Simulation summary

delafossite YCuO2 (R-3m) by r²SCAN -> field gradient Vzz (O) 4.63 ×10²¹ V/m², field gradient's asymmetry (O) 0.00, quadrupole coupling size (O) 2.87 MHz, highest NQR line (O) 0.861 MHz
BaLa<sub>4</sub>Ti<sub>4</sub>O<sub>15</sub> (P3c1, trigonal) by r²SCAN -> field gradient Vzz (Ba) 6.87 ×10²¹ V/m², field gradient's asymmetry (Ba) 0.00, quadrupole coupling size (Ba) 39.2 MHz, highest NQR line (Ba) 19.6 MHz
Ca<sub>4</sub>AuAl (P2<sub>1</sub>/m, monoclinic) by r²SCAN -> field gradient Vzz (Al) 0.98 ×10²¹ V/m², field gradient's asymmetry (Al) 0.96, quadrupole coupling size (Al) 3.47 MHz, highest NQR line (Al) 0.923 MHz
Ba<sub>2</sub>NiIr (R3m, rhombohedral) by r²SCAN+rVV10 -> field gradient Vzz (Ni) -5.93 ×10²¹ V/m², field gradient's asymmetry (Ni) 0.00, quadrupole coupling size (Ni) 23.2 MHz, highest NQR line (Ni) 11.6 MHz
C<sub>36</sub>H<sub>34</sub>N<sub>2</sub> (P-1, triclinic) by r²SCAN+rVV10 -> field gradient Vzz (N) -8.08 ×10²¹ V/m², field gradient's asymmetry (N) 0.03, quadrupole coupling size (N) 3.99 MHz, highest NQR line (N) 3.03 MHz
LiAg2CuCl4 (Pmn21) by r²SCAN -> field gradient Vzz (Li) 0.012 ×10²¹ V/m², field gradient's asymmetry (Li) 0.00, quadrupole coupling size (Li) 0.012 MHz, highest NQR line (Li) 0.006 MHz, field gradient Vzz (Ag) -3.05 ×10²¹ V/m², field gradient's asymmetry (Ag) 0.62
LiUO<sub>2</sub>(AsO<sub>4</sub>)·4H<sub>2</sub>O (P4/n, tetragonal) by r²SCAN+rVV10 -> field gradient Vzz (Li) 0.098 ×10²¹ V/m², field gradient's asymmetry (Li) 0.00, quadrupole coupling size (Li) 0.095 MHz, highest NQR line (Li) 0.047 MHz, field gradient Vzz (U) 94.4 ×10²¹ V/m², field gradient's asymmetry (U) 0.00
Sc<sub>4</sub>Nb<sub>2</sub>C<sub>3</sub>Bi<sub>3</sub> (C2/c, monoclinic) by r²SCAN -> field gradient Vzz (Nb) 7.68 ×10²¹ V/m², field gradient's asymmetry (Nb) 0.33, quadrupole coupling size (Nb) 59.4 MHz, highest NQR line (Nb) 9.81 MHz
VMoB<sub>3</sub> (Cmcm, orthorhombic) by r²SCAN -> field gradient Vzz (V) -1.59 ×10²¹ V/m², field gradient's asymmetry (V) 0.04, quadrupole coupling size (V) 2.00 MHz, highest NQR line (V) 0.429 MHz, field gradient Vzz (Mo) 4.87 ×10²¹ V/m², field gradient's asymmetry (Mo) 0.24
MgInSn<sub>6</sub> (P4/mmm, tetragonal) by r²SCAN -> field gradient Vzz (Mg) 0.06 ×10²¹ V/m², field gradient's asymmetry (Mg) 0.00, quadrupole coupling size (Mg) 0.305 MHz, highest NQR line (Mg) 0.092 MHz, field gradient Vzz (In) 6.48 ×10²¹ V/m², field gradient's asymmetry (In) 0.00
K<sub>4</sub>ReO<sub>4</sub> (C2/m, monoclinic) by r²SCAN -> field gradient Vzz (Re) 74.3 ×10²¹ V/m², field gradient's asymmetry (Re) 0.49, quadrupole coupling size (Re) 3483 MHz, highest NQR line (Re) 1002 MHz, field gradient Vzz (O) 4.78 ×10²¹ V/m², field gradient's asymmetry (O) 0.50
Y2CuAu (Amm2) by r²SCAN -> field gradient Vzz (Cu) 3.10 ×10²¹ V/m², field gradient's asymmetry (Cu) 0.88, quadrupole coupling size (Cu) 16.5 MHz, highest NQR line (Cu) 9.25 MHz
ordered K<sub>0.5</sub>Li<sub>0.5</sub>CoCl<sub>3</sub> (C2/c, monoclinic) by r²SCAN+U+rVV10 -> field gradient Vzz (K) 0.70 ×10²¹ V/m², field gradient's asymmetry (K) 0.25, quadrupole coupling size (K) 1.02 MHz, highest NQR line (K) 0.515 MHz, field gradient Vzz (Li) 0.111 ×10²¹ V/m², field gradient's asymmetry (Li) 0.85
Nb<sub>2</sub>Fe<sub>3</sub>Ge (P6<sub>3</sub>/mmc, hexagonal) by r²SCAN -> field gradient Vzz (Nb) -3.71 ×10²¹ V/m², field gradient's asymmetry (Nb) 0.00, quadrupole coupling size (Nb) 28.7 MHz, highest NQR line (Nb) 4.79 MHz, field gradient Vzz (Fe) -3.96 ×10²¹ V/m², field gradient's asymmetry (Fe) 0.73
BeCdSi2As4 (I-4) by r²SCAN -> field gradient Vzz (Be) 0.124 ×10²¹ V/m², field gradient's asymmetry (Be) 0.00, quadrupole coupling size (Be) 0.158 MHz, highest NQR line (Be) 0.079 MHz, field gradient Vzz (Cd) 0.46 ×10²¹ V/m², field gradient's asymmetry (Cd) 0.00
Na<sub>3</sub>FeSiO<sub>4</sub>(CO<sub>3</sub>) (P2<sub>1</sub>/m, monoclinic) by r²SCAN+U -> field gradient Vzz (Fe) -3.78 ×10²¹ V/m², field gradient's asymmetry (Fe) 0.84, field gradient Vzz (Si) 0.71 ×10²¹ V/m², field gradient's asymmetry (Si) 0.17, field gradient Vzz (C) 2.98 ×10²¹ V/m², field gradient's asymmetry (C) 0.04
Cs<sub>2</sub>U<sub>3</sub>(HPO<sub>3</sub>)<sub>4</sub>(PO<sub>4</sub>)<sub>2</sub> (C2/m, monoclinic) by r²SCAN+U -> field gradient Vzz (Cs) 3.92 ×10²¹ V/m², field gradient's asymmetry (Cs) 0.52, quadrupole coupling size (Cs) 0.325 MHz, highest NQR line (Cs) 0.068 MHz
MnRhIr<sub>2</sub> (I-4m2, tetragonal) by r²SCAN -> field gradient Vzz (Mn) -0.34 ×10²¹ V/m², field gradient's asymmetry (Mn) 0.00, quadrupole coupling size (Mn) 2.74 MHz, highest NQR line (Mn) 0.821 MHz, field gradient Vzz (Rh) 2.09 ×10²¹ V/m², field gradient's asymmetry (Rh) 0.00
C8H3F2MnO5 (P21/c) by r²SCAN+rVV10 -> field gradient Vzz (Mn) -2.63 ×10²¹ V/m², field gradient's asymmetry (Mn) 0.40, quadrupole coupling size (Mn) 21.0 MHz, highest NQR line (Mn) 6.12 MHz
YNi<sub>8</sub>Si<sub>3</sub> (C2/c, monoclinic) by r²SCAN -> field gradient Vzz (Y) 1.88 ×10²¹ V/m², field gradient's asymmetry (Y) 0.44
RaAgTeF (P4/nmm, tetragonal) by r²SCAN+rVV10 -> field gradient Vzz (F) -0.33 ×10²¹ V/m², field gradient's asymmetry (F) 0.00
Y<sub>3</sub>RuPt<sub>2</sub> (P4/mmm, tetragonal) by r²SCAN -> field gradient Vzz (Ru) 4.34 ×10²¹ V/m², field gradient's asymmetry (Ru) 0.00, quadrupole coupling size (Ru) 48.3 MHz, highest NQR line (Ru) 14.5 MHz
Ag<sub>5</sub>Br<sub>4</sub>Cl<sub>2</sub> (C2/m, monoclinic) by r²SCAN+rVV10 -> field gradient Vzz (Cl) -5.09 ×10²¹ V/m², field gradient's asymmetry (Cl) 0.90, quadrupole coupling size (Cl) 10.1 MHz, highest NQR line (Cl) 5.67 MHz
Ni<sub>2</sub>Rh<sub>3</sub>Cu (C2/c, monoclinic) by r²SCAN -> field gradient Vzz (Ni) -1.44 ×10²¹ V/m², field gradient's asymmetry (Ni) 0.86, quadrupole coupling size (Ni) 5.65 MHz, highest NQR line (Ni) 3.15 MHz, field gradient Vzz (Cu) -0.30 ×10²¹ V/m², field gradient's asymmetry (Cu) 0.72